Simulation summary

* Ca-Pt-Sn compound CaPt₃Sn₂ (P6/mmm): r2SCAN interband contribution to ε_2 at 3 eV 7.1, interband contribution to ε_2 at 5 eV 6.8
* Li-Sr-Mg-Au compound LiSrMgAu₂ (I4̄m2): r2SCAN interband contribution to ε_2 at 3 eV 4.0, interband contribution to ε_2 at 5 eV 3.6
* Cu-Ga compound Cu₅Ga (R32): r2SCAN interband contribution to ε_2 at 0.5 eV 51, interband contribution to ε_2 at 0.75 eV 13, interband contribution to ε_2 at 1 eV 36, interband contribution to ε_2 at 1.25 eV 33, interband contribution to ε_2 at 1.5 eV 29, interband contribution to ε_2 at 2 eV 8.1
* barium gold aluminum silicide Ba₂Au₄AlSi₃ (P4̄m2): r2SCAN interband contribution to ε_2 at 0.5 eV 45, interband contribution to ε_2 at 0.75 eV 33, interband contribution to ε_2 at 1 eV 19, interband contribution to ε_2 at 1.25 eV 17, interband contribution to ε_2 at 1.5 eV 16, interband contribution to ε_2 at 2 eV 15